Calculated properties

compound & symmetry & system & theory & electron-phonon coupling λ \\
\hline
Sc2RuZn3 & R-3m & - & linear response in r2SCAN & 0.42 \\
Cu$_{2}$Ti$_{3}$ & P4/nmm & spin-orbit: if heavy & linear response in r2SCAN & 0.32 \\